Simulation summary

Compound	Symmetry	Method	Result
CdHgSe2 (cadmium mercury selenide)	I-42d	Stillinger-Weber (force field)	unit cell volume 446.6 Å³; number of atoms in the cell 16; volume per atom 27.92 Å³
Y2Ga3N5 (yttrium gallium nitride)	I4/mmm	PBE	unit cell volume (20 atoms) 246.3 Å³; volume per atom 12.32 Å³
HfF (hafnium fluoride)	R-3m	r2SCAN+rVV10	unit cell volume (hexagonal axes) 188.4 Å³; number of atoms in the cell 12
Sr3TiRu2O9 (strontium titanium ruthenium oxide)	Cmmm	SevenNet-0 (machine-learned potential)	unit cell volume 374.2 Å³; number of formula units Z 2
AlSbSiSe	P3m1	r2SCAN+D3(BJ)	unit cell volume (4 atoms) 107.9 Å³
Sr2InRh3O8	R3m	SevenNet-l3i5 (machine-learned potential)	unit cell volume (hexagonal axes) 610.4 Å³; number of formula units Z 3
Hf-Ti-Al compound HfTiAl2	Cmmm	r2SCAN	unit cell volume 138.9 Å³; number of atoms in the cell 8
(SOCl2)2(Cl2)	P2/c	r2SCAN+D4	unit cell volume 516.8 Å³; number of atoms in the cell 20
VWSe2Te2	P3m1	rVV10	unit cell volume 142.6 Å³; number of atoms in the cell 6
Na6AsBi	P-6m2	PW91	unit cell volume 231.0 Å³; number of formula units Z 1; volume per atom 28.88 Å³
CaRh2P2 (calcium rhodium phosphide)	I4/mmm	vdW-DF-cx	unit cell volume 156.7 Å³; number of atoms in the cell 10
W-Ru-Ir-Co compound W2Ru3IrCo2	Pmm2	SevenNet-0 (machine-learned potential)	unit cell volume 110.4 Å³; number of formula units Z 1